Computed values

Formula  Space group  System  Functional  Remark  Result
Y3Fe4Ni2Ge6  I4/mmm  -  r2SCAN  -  density ρ 7.03 g cm⁻³; ΔE vs. competing phases 8 meV atom⁻¹; E_coh 4.79 eV atom⁻¹; N(E_F) 0.50 per eV per atom
GaTi₃Zr₃Hf  P3m1  -  PET-MAD-S 1.6 (machine-learned potential)  -  lowest Γ-point phonon frequency excluding acoustic modes (imaginary reported as negative) 41.24 cm⁻¹
Pd₅BaP₃  Cmcm  -  r2SCAN  -  ε_2 at 3 eV excluding the intraband (Drude) term 8.7; ε_2 at 5 eV excluding the intraband (Drude) term 5.7
CuBSe2  Pna21  interstitial Cu  r²SCAN with HSE06 band edges  further charges may be stable  unpaired electron number in the q = +1 state 0.00; unpaired electron number in the q = 0 state 1; unpaired electron number in the q = -2 state 1
Zn₃STe₂  Cc  -  PBEsol  doubtful  static relative permittivity 11.1
amorphous Se₀.₆₈S₀.₂₇P₀.₀₅  -  -  r²SCAN with HSE06's shift  a learned potential made the glass  refractive index at 1550 nm 2.425
AlAgGe₂O₆  C2/c  -  r2SCAN  -  highest phonon frequency ω_max 1035 cm⁻¹; highest zone-center longitudinal optical phonon frequency 1035 cm⁻¹; average phonon frequency ⟨ω⟩ 399 cm⁻¹; Debye temperature from the mean phonon frequency 766 K; max. phononic bandgap width 186 cm⁻¹; zero-point energy 74.2 meV atom⁻¹
GaMg₂PN₄  Pmn2₁  hole-type charge carriers  HSE06 with spin–orbit coupling  -  Seebeck coefficient S at room temperature and doping concentration 1e+18 cm⁻³ 664 μV/K; Seebeck coefficient S at room temperature and doping concentration 1e+19 cm⁻³ 466 μV/K; Seebeck coefficient S at room temperature and doping concentration 1e+20 cm⁻³ 271 μV/K; Seebeck coefficient S at room temperature and doping concentration 1e+21 cm⁻³ 91 μV/K
GdNi4B  P6/mmm  -  r2SCAN  -  bulk elastic modulus 171 GPa
Pt₃NiFe₂  P4/mmm  -  r2SCAN  -  ε_2 at 0.5 eV excluding the intraband (Drude) term 49; ε_2 at 0.75 eV excluding the intraband (Drude) term 32; ε_2 at 1 eV excluding the intraband (Drude) term 26; ε_2 at 1.25 eV excluding the intraband (Drude) term 24; ε_2 at 1.5 eV excluding the intraband (Drude) term 25; ε_2 at 2 eV excluding the intraband (Drude) term 27
PdK₂Se₁₀  Pbam  -  r²SCAN+rVV10  -  enthalpy of formation -0.44 eV atom⁻¹
tin(II) iodide(001) surface  C2/m  top layer I, then Sn  r²SCAN+rVV10  -  mean E_surf 0.21 J m⁻²; half the trace of the mean surface stress tensor (tensile positive) -0.1 N/m
P-3m1 MgCl2(0001) on P63/mmc WS2(0001), fit 2  -  -  r²SCAN+rVV10  -  work of separation W_sep 0.225 J m⁻²; shortest film–substrate distance 3.42 Å; dipole-induced potential shift at the interface -0.0439 eV
LiCe2Ir4Si3  P-4m2  -  r2SCAN  -  total DOS at the Fermi energy calculated with SOC 0.95 per eV per atom
Pt₈Y₃Ca  P3m1  -  r2SCAN  -  volume 18.7 Å^3/atom
RhZr₂Mg  P4mm  -  PBEsol  -  second-order elastic constant C13 70.97 GPa; second-order elastic constant C33 123.0 GPa; second-order elastic constant C44 69.16 GPa; ν (Hill average) 0.271; polycrystalline P-wave velocity 5.032 km s⁻¹; polycrystalline shear wave velocity 2.822 km s⁻¹
ZrCa₂O₄  Pbam  -  DD-r²SCANH with spin-orbit coupling  -  calculated E_gap 6.66 eV
CaReO₄Cl·2H₂O(001) surface  Cmcm  top layer 2 H, then 2 O, from the bulk band edges  r2SCAN  -  E_vac − E_CBM 3.71 eV
Nb₄Ta₂C₃  P3̄m1  -  r²SCAN+SOC  -  electronic density of states near the Fermi level (within about 0.2 eV) 0.234 states/eV per atom
RbHSO4  Pc  Sr on Rb's site, site 2a at 0.25 0.42 0.33, in the growth that favours it most  r²SCAN with HSE06 band edges  further charges may be stable  formation energy at the VBM for charge state +1 -2.16 eV; formation energy at the VBM for charge state 0 2.08 eV
Sn₃BaO₄  P6̄2c  -  r2SCAN  signs depend on the cell's orientation  second harmonic generation (SHG) coefficient d11 -1.54 pm/V
Sn₂SrSe₃  Immm  -  r²SCAN+rVV10  -  effective electron mass in the b direction 0.069 m_0; electron effective mass along [100] 0.67 m_0; effective electron mass in the c direction 0.68 m_0
orthorhombic Pt₂Ge₃(100) on top of rhombohedral thallium(I) oxide (0001)  -  -  r²SCAN+rVV10  -  shortest film–substrate distance 2.82 Å; dipole-induced potential shift at the interface 0.80 eV
BiAu₂In  Pm  at 8 GPa  HSEsol  doubtful: it relaxed to a cell whose proportions differ from the given one's by over 8%  volume 20.5 Å^3/atom